First-principles data

Task: estimate the r²SCAN result for tetragonal ordered CuGa$_{0.5}$Al$_{0.5}$Se$_{2}$ (I$\bar{4}$) (at 300 K).
Answer: third-order force as a percentage of the second-order force for classical thermal displacements 20, % of heat-carrying phonon scattering from 4ph processes 15 and percentage of κ$_{lat}$ carried by phonon coherences 1

Task: estimate the r2SCAN+rVV10 result for trigonal HgSnSe (mercury tin selenide) (P3m1).
Answer: DOS-weighted average phonon frequency ω$_{av}$ 77 cm-1, T$_{D}$ derived from the average phonon frequency 148 K, max. phononic bandgap width 0 cm-1, ZPE 14.4 meV atom⁻¹ and heat capacity per unit mass at constant volume and 298 K 0.185 J/g·K

Task: estimate the r2SCAN + SOC result for holes in tetragonal InTe (I4/mcm) (remark: The undoped crystal's own electrons and holes change the coefficient by 10 μV/K or more up to 10¹⁹ per cm³ at 300 K, up to 10²⁰ at 600 K and up to 10²⁰ at 900 K, and the second set's often at heavier doping and lower temperature too. Those values, of which some even have their sign reversed, hang on the overlap, and on giving electrons and holes the same relaxation time. r2SCAN can close a real gap. HSE06 gives these bands a gap of 0.15 eV).
Answer: thermopower at 600 K for a doping level of 1e+18 cm⁻³ -63 μV/K, thermopower at 600 K for a doping level of 1e+19 cm⁻³ -41 μV/K and thermopower at 600 K for a doping level of 1e+20 cm⁻³ 75 μV/K

Task: estimate the r2SCAN with HSE06 band edges result for O vacancy in HgCdO2 (C2/m) (remark: further charges may be stable; The perfect crystal gains by a distortion that a defect or a carrier set off in another calculation, so it is probably unstable at 0 K, and these numbers are for the undistorted form).
Answer: donor level (+/0) above E$_{v}$ 0.71 eV and donor level (+/0) below E$_{c}$ 1.22 eV

Q: What does r²SCAN give for rhombohedral NaTl$_{2}$F$_{7}$ (sodium thallium fluoride) (R$\bar{3}$m)?
A: The basal-plane hole effective mass is 5.8 m0 and the hole effective mass along the c axis is 9.6 m0.

Q: What does Boltzmann equation in the hybrid HSE06 give for triclinic CuMn$_{2}$(PO$_{4}$)$_{2}$ (P$\bar{1}$)?
A: The relative coherence contribution to the lattice thermal conductivity at 300 K (HSE06) is 3.90 % and the average frequency-normalised phonon broadening at 300 K at the HSE06 level is 1.8 %.

Task: estimate the r²SCAN result for Gd2FeCoSi2 (P-4m2).
Answer: m(Gd) 7.14 Bohr magnetons, m(Fe) -1.53 Bohr magnetons and m(Co) 0.96 Bohr magnetons

Q: What does r²SCAN give for W on the Fe site (W$_{\mathrm{Fe}}$) (site 4 of 5) in monoclinic intermetallic Fe$_{7}$Pt$_{3}$Ni$_{2}$ (P2/m) (1 in 14)?
A: The DOS within ~0.4 eV of E$_{F}$ is 0.631 states/eV per atom, the spin polarization near the Fermi level is -55.64 %, the total spin moment per cell is 41.14 Bohr magnetons and the largest local spin magnetic moment μ$_{spin}$ is 3.074 Bohr magnetons.